Computed values

Calculations on Pt5InGe (space group P4/mmm) with GGA-PBEsol yield a volume of the unit cell of 112.8 Å³ and a number of atoms in the cell of 7.
Calculations on B2 AgMg with r²SCAN yield a cell volume V of 36.06 Å³ and a number of formula units Z of 1.
Calculations on trigonal Mn$_{3}$In$_{2}$ScO$_{9}$ (space group P$\bar{3}$c1, #165) with PBE+U yield a cell volume (30 atoms) of 357.3 Å³.
Calculations on orthorhombic VNb$_{15}$ (space group Cmmm, #65) with PET-OMat-S (machine-learned potential) yield a unit cell volume (32 atoms) of 577.2 Å³.
Calculations on monoclinic bismuth selenide chloride (space group P2$_{1}$/m, #11) with SevenNet-0+D3(BJ) (machine-learned potential) (remark: doubtful: it relaxed to a cell whose proportions differ from the given one's by over 8%) yield a unit cell volume (Z = 2) of 174.0 Å³.
With DFT-LDA, we obtain for cubic indium metal (space group Fm$\bar{3}$m, #225) a unit-cell volume (4 atoms) of 99.41 Å³.
With r²SCAN, we obtain for tetragonal PaBaKO$_{4}$ (space group I4mm, #107) a conventional cell volume (14 atoms) of 262.2 Å³.
Calculations on cubic Th$_{3}$SbAs$_{3}$ (space group P2$_{1}$3, #198) with HSEsol yield a unit cell volume (Z = 4) of 713.7 Å³.
With OFR2, we obtain for cubic TaHf$_{3}$O (space group Pm$\bar{3}$m, #221) a unit cell volume of 85.23 Å³ and a number of formula units Z of 1.
With r²SCAN, we obtain for trigonal Hf$_{13}$C$_{8}$P$_{3}$S$_{3}$ (space group P3m1, #156) a volume of the conventional unit cell of 407.4 Å³, a number of formula units Z of 1 and a volume per atom of 15.09 Å³.
With GGA-PBEsol, we obtain for CaTl (space group R-3m) a unit cell volume (hexagonal axes, 6 atoms) of 166.6 Å³ and a volume per atom of 27.77 Å³.
Calculations on Mg5Be3B12 (space group P2/m) with GGA-PBE yield a unit-cell volume of 182.6 Å³ and a number of atoms in the cell of 20.
Calculations on NbAs (space group I41md) with GGA-PBE yield a volume of the unit cell (8 atoms) of 141.9 Å³ and a volume per atom of 17.73 Å³.
With PET-OMat-S (machine-learned potential), we obtain for Cu4MnSe4 (space group I-42m) a conventional cell volume of 355.9 Å³ and a number of atoms in the cell of 18.
Calculations on SnWO4 (space group P2/c) with r²SCAN yield a unit-cell volume of 187.6 Å³ and a number of formula units Z of 2.
Calculations on cubic perovskite barium ruthenium trioxide with r²SCAN yield a cell volume of 65.03 Å³ and a number of formula units Z of 1.
Calculations on cubic MnRuGd$_{2}$O$_{6}$ (space group Fm$\bar{3}$m, #225) with CHGNet 0.3.0 (machine-learned potential) yield a volume of the conventional unit cell of 496.2 Å³ and a number of formula units Z of 4.
With GGA-PBEsol, we obtain for B2 InLa a unit-cell volume (2 atoms) of 59.10 Å³ and a volume per atom of 29.55 Å³.
Calculations on Sr2Pt4Ga3Al (space group P-4m2) with PET-MAD-S 1.6 (machine-learned potential) yield a unit cell volume of 199.2 Å³ and a number of formula units Z of 1.
With SevenNet-0 (machine-learned potential), we obtain for RbNaH2O2 (space group Pm) a cell volume of 103.0 Å³ and a number of atoms in the cell of 6.
Calculations on TaMnFe4 (space group P63mc) with GGA-PBEsol yield a unit cell volume (Z = 2) of 142.2 Å³.
With GGA-PBE, we obtain for orthorhombic cobalt monoaluminide (space group Imma, #74) a volume of the unit cell of 194.4 Å³ and a number of formula units Z of 8.
Calculations on CsAuBrCl2 (space group Imm2) with r²SCAN+rVV10 yield a unit cell volume of 607.6 Å³ and a number of atoms in the cell of 20.
With GGA-PBE, we obtain for orthorhombic ZnCa$_{2}$As$_{2}$ (space group Ibam, #72) a unit cell volume (Z = 4) of 482.6 Å³ and a volume per atom of 24.13 Å³.